We ran r2SCAN meta-GGA on YPt2In7 in I4/mmm and found that its unscreened plasma energy of free electrons is 5.53 eV, its least unscreened plasma energy over polarisations is 4.34 eV, its lowest plasmon is 12.51 eV, its plasmonic quality −ε1/ε2 at 633 nm is 0.31, its sunlight absorbed by an opaque piece is 30 % and its daylight through a 10 nm film is 21 %.

We ran r2SCAN meta-GGA on YHf2Zr3N6 in C2/m, no. 12 and found that its bulk modulus is 250 GPa.

We ran SevenNet-l3i5 (machine-learned potential) on Ca4SeTe3 in Cmmm, no. 65 (remark: without LO-TO splitting) and found that its highest zone-center phonon is 222 cm⁻¹.

When the (010) surface of Sc3As2 in Pnma (7.7 Å film) is calculated with DFT-LDA (remark: doubtful: it includes the strain energy of another functional's geometry), the surface energy is 1.68 J/m².

We ran r2SCAN meta-GGA on Ir2SnGe in Pbcm, no. 57 (superlattice with 2/2 periodicity) and found that its density is 13.58 g/cm³, its mean distance to the nearest neighbour is 2.554 Å, its lattice constant a is 7.448 Å, its lattice constant b is 6.733 Å, its lattice constant c is 5.615 Å and its mean distance from Sn to its 6 nearest neighbours is 2.737 Å.

When MoPd5Au2 in I4/mmm, no. 139 is calculated with r2SCAN meta-GGA, the magnetic moment is 0.00 μB per atom.

We ran DFT (PBEsol) on Pt3Pd in I4/mmm (-1.5% biaxial strain in the (001) plane) and found that its lowest optical phonon at the zone centre (negative if imaginary) is 108.5 cm⁻¹.

When monoclinic MnSb2S4 in C2/m is calculated with r²SCAN+rVV10, the shear modulus is 11.6 GPa, the Young's modulus is 30.8 GPa, the Poisson ratio is 0.32, the density is 4.31 g/cm³, the hydrostatic bulk modulus is 24.3 GPa and the universal anisotropy index is 12. When MnSb2S4 (Pnma) is measured, the density is 4.512 g/cm³ (single crystal, 295 K, X-ray density, single-crystal X-ray diffraction).